Computed values

[DFT (LDA)] ordered Cd0.2Hg0.4Zn0.4S (space group #160): calculated energy separation between the highest filled and lowest empty states = 0.179 eV
[r²SCAN+rVV10] Rb3Ce2TmS6 (space group #12) (remark: 4f levels left out): energy above the convex hull = 8 meV atom⁻¹, ρ_calc = 4.37 g cm⁻³, total magnetization excluding the 4f moments of thulium = 0.00 μB per formula unit
[DFT-r2SCAN] Ca2PtAl3 (space group #166): ε_2^inter(0.5 eV) = 58, ε_2^inter(0.75 eV) = 39, ε_2^inter(1 eV) = 36, ε_2^inter(1.25 eV) = 32, ε_2^inter(1.5 eV) = 26, ε_2^inter(2 eV) = 15
[DFT-r2SCAN] La2GaGe2 (space group #12): formation energy = -0.88 eV per atom
[r²SCAN+rVV10] KGePo3 (space group #2): mean atoms-in-molecules (AIM) basin volume for K = 23.9 Å^3, mean atoms-in-molecules (AIM) basin volume for Ge = 22.7 Å^3, mean atoms-in-molecules (AIM) basin volume for Po = 47.1 Å^3
[r²SCAN shifted to the HSE06 gap] SiP2O7 (space group #14): refractive index at 589 nm for light polarized at 33° to a = 1.68, refractive index n for 589 nm light polarised at 47° to the c axis = 1.69, index of refraction for b-polarized light (589 nm) = 1.70
[HSE06+SOC] cubic Rb2TiF6 (space group Fm-3m), holes (remark: The holes are so heavy that they may hop rather than move in bands, which the calculation assumes): S (300 K, doping 1e+18 cm⁻³) = 855 μV K⁻¹, S (300 K, doping 1e+19 cm⁻³) = 656 μV K⁻¹, S (300 K, doping 1e+20 cm⁻³) = 458 μV K⁻¹, S (300 K, doping 1e+21 cm⁻³) = 259 μV K⁻¹
[DFT-PBEsol] MgTaIr2 (space group #123): lowest ω_opt(Γ) (< 0 if imaginary) = 89.20 cm-1
[DFT-r2SCAN] ordered Sr0.75Ca0.25O (space group #221): √⟨u²⟩ per Cartesian component for Sr at 298 K = 0.073 Å, √⟨u²⟩ per Cartesian component for Ca at 298 K = 0.099 Å, √⟨u²⟩ per Cartesian component for O at 298 K = 0.100 Å
[r²SCAN+rVV10] RbAgSe4 (space group #19): compression modulus = 20 GPa
[r²SCAN+rVV10] MgS(100)/Cu2ZnSiTe4(001) interface: W_sep = 0.470 J m-2, smallest cross-interface atomic separation = 2.28 Å, interface dipole potential = -0.852 eV
[DFT-r2SCAN] K2Zn5As4 (space group #63): K 3p orbital occupancy per atom = 6.0, occupied K 3p band centre relative to the VBM = -14.76 eV, Zn 3d orbital occupancy per atom = 10, occupied Zn 3d band centre relative to the VBM = -7.32 eV, As 4s orbital occupancy per atom = 1.8, occupied As 4s band centre relative to the VBM = -10.82 eV
[DFT-r2SCAN] MoFeSi (space group F-43m): threshold photon energy ħω_ib for interband absorption = 0.66 eV, total solar absorptance of an opaque surface = 42 %, visible transmittance T_vis at a film thickness of 10 nm = 13 %, mean ε2 over 800–2500 nm (interband only, no Drude term) = 8.8
[DFT-r2SCAN] Y4IrPd3 (space group #123): plasma frequency ω_p = 5.66 eV, r.m.s. Fermi speed = 6.90 ×10⁵ m/s, product of resistivity and mean free path = 11.0 ×10⁻¹⁶ Ω m², minimum unscreened plasma frequency = 5.24 eV, maximum Drude plasma frequency = 5.86 eV, ρλ product along the best axis = 9.99 ×10⁻¹⁶ Ω m²
[DD-r²SCANH] C2S7Cl6 (space group #2): calculated band gap = 5.17 eV
[r²SCAN with HSE06 band edges] olivine-type Mg2SiS4, sulfur-on-silicon antisite, under the most favorable growth conditions for the defect: formation energy E_f of the defect with charge -4 for a Fermi level at the top of the valence band = 14.06 eV